Simulation summary

| crystal | symmetry | method | r2SCAN gap with the coupling [eV] |
|---|---|---|---|
| RbK5O3 | C2/m, no. 12 | r2SCAN + SOC | 0.90 |
| Tl3NbBr2F6 | P-3m1, no. 164 | r2SCAN + SOC | 2.05 |
| Zn(HSeO3)2·2H2O | P21/c, no. 14 | r2SCAN + SOC | 4.71 |
| Mg4Sb2O9 | P-1, no. 2 | r2SCAN + SOC | 3.15 |
| NaLi2LaBr6 | R3 | r2SCAN + SOC | 4.06 |
| Cs2BaPbF6 | Fm-3m, no. 225 | r2SCAN + SOC | 4.64 |
| SrCuAlS3 | P21/m, no. 11 | r2SCAN + SOC | 1.49 |
| Li2BaBr4 | I-42d | r2SCAN + SOC | 5.17 |
| CdHfCl6 | P-31c, no. 163 | r2SCAN + SOC | 4.16 |
| Ca2GaSbO6 | P21/c | r2SCAN + SOC | 3.29 |
| Ca2ScNbO6 | C2/m | r2SCAN + SOC | 3.63 |
| BaPb2Se3 | Immm, no. 71 | r2SCAN + SOC | 1.04 |